We ran r²SCAN on Y-124 (Ba2YCu4O8) and found that its unit-cell volume is 402.9 Å³, its number of atoms in the cell is 30 and its volume per atom is 13.43 Å³.
When cubic Ti3TaN (Pm-3m, No. 221) is calculated with r²SCAN, the unit-cell volume (5 atoms) is 72.16 Å³.
When monoclinic PdGa2O3 (P21/m, No. 11) is calculated with r²SCAN, the unit-cell volume (Z = 12) is 825.1 Å³.
When Y5HfN6 (C2/m) is calculated with GGA-PBEsol, the unit-cell volume is 328.3 Å³, the number of formula units Z is 2 and the volume per atom is 13.68 Å³.
We ran r2SCANh on layered hexagonal MgMoN2 and found that its unit-cell volume (Z = 2) is 76.40 Å³.
When cubic ZnIn2S4 (Fd-3m) is calculated with r²SCAN, the unit-cell volume is 1204 Å³ and the number of atoms in the cell is 56.
When trigonal Na2TeF6 (P312, No. 149) is calculated with GGA-PBEsol (remark: doubtful), the unit-cell volume is 138.2 Å³ and the number of atoms in the cell is 9.
When rhombohedral Ba2N (R-3m, No. 166) is calculated with optB86b-vdW, the unit-cell volume (hexagonal axes, Z = 3) is 303.3 Å³ and the volume per atom is 33.70 Å³.
When Rb4NaEr2(SeO3)F9 (R3m) is calculated with r2SCAN+rVV10, the unit-cell volume (hexagonal axes, Z = 3) is 984.0 Å³.
When Ni8CuAu (C2/m) is calculated with r²SCAN, the unit-cell volume is 227.3 Å³ and the number of atoms in the cell is 20.
We ran PBE+D3(BJ) on BiVS2Se2 (P3m1) and found that its unit-cell volume is 129.2 Å³, its number of atoms in the cell is 6 and its volume per atom is 21.53 Å³.
We ran LDA on Fe2CoGe (P4/mmm) and found that its unit-cell volume (Z = 1) is 44.04 Å³.
We ran AM05 on B2 TiOs (Pm-3m) and found that its unit-cell volume is 28.56 Å³ and its number of formula units Z is 1.
When tetragonal MgNa2SiSe4 (I-42m, No. 121) is calculated with PET-OMAD-S (machine-learned potential), the unit-cell volume (16 atoms) is 436.1 Å³ and the volume per atom is 27.26 Å³.
When monoclinic Mg2Sc2MoWO8 (C2/m, No. 12) is calculated with HSE (remark: not the ground state), the unit-cell volume is 326.5 Å³, the number of formula units Z is 2 and the volume per atom is 11.66 Å³.
When trigonal HgScIO6 (P-31c, No. 163) is calculated with r2SCAN+rVV10, the unit-cell volume (18 atoms) is 234.0 Å³.
When tetragonal Ga4GeSb2Se (I-42m, No. 121) is calculated with HSE06+D3, the unit-cell volume is 405.8 Å³, the number of formula units Z is 2 and the volume per atom is 25.36 Å³.
We ran r²SCAN on InGaAlP3 (Cc) and found that its unit-cell volume (24 atoms) is 528.6 Å³.
When κ-Co3AlC (Pm-3m) is calculated with r²SCAN, the unit-cell volume (5 atoms) is 50.21 Å³.
We ran r²SCAN on LaCeNi4As4 (P4/mmm) and found that its unit-cell volume (Z = 1) is 169.9 Å³.
We ran PET-OMat-S (machine-learned potential) on tetragonal VPt7 (I4/mmm, No. 139) and found that its unit-cell volume is 244.3 Å³ and its number of atoms in the cell is 16.
When rhombohedral InScO3 (R3c, No. 161) is calculated with GGA-PBEsol, the unit-cell volume (hexagonal axes, 30 atoms) is 366.0 Å³.
We ran SevenNet-0+D3(BJ) (machine-learned potential) on tetragonal BaSrZrTiO6 (P4/n, No. 85) and found that its unit-cell volume is 271.1 Å³ and its number of formula units Z is 2.
When orthorhombic NbNiP2 (Pnma, No. 62) is calculated with r²SCAN, the unit-cell volume (Z = 4) is 225.3 Å³.
When tetragonal Sc2GaN3 (I4/mmm, No. 139) is calculated with GGA-PBEsol, the unit-cell volume is 128.0 Å³ and the number of formula units Z is 2.
We ran PET-MAD-S 1.6 (machine-learned potential) on tetragonal Hf2TaAu (P4/mmm, No. 123) (remark: doubtful: it relaxed to a cell whose proportions differ from the given one's by over 8%) and found that its unit-cell volume is 78.04 Å³ and its number of atoms in the cell is 4.
We ran GGA-PBEsol on monoclinic BaSrMg2Zn4Ge4 (C2/m, No. 12) and found that its unit-cell volume is 498.6 Å³ and its number of formula units Z is 2.
We ran r²SCAN on hexagonal ScRh6SiAs3 (P-6m2, No. 187) and found that its unit-cell volume is 163.7 Å³ and its number of atoms in the cell is 11.
When hexagonal Ti6CoS2 (P-62m, No. 189) is calculated with r²SCAN, the unit-cell volume (Z = 1) is 129.5 Å³.
We ran PET-OMat-S (machine-learned potential) on cubic RuCo2Ga (Fm-3m, No. 225) and found that its unit-cell volume is 201.1 Å³ and its number of formula units Z is 4.
When tetragonal AgHg2AlSe4 (I-42m, No. 121) is calculated with vdW-DF3-opt2, the unit-cell volume (Z = 2) is 430.3 Å³.
We ran rev-vdW-DF2 on monoclinic LiP2VSe6 (C2, No. 5) and found that its unit-cell volume (Z = 2) is 452.6 Å³ and its volume per atom is 22.63 Å³.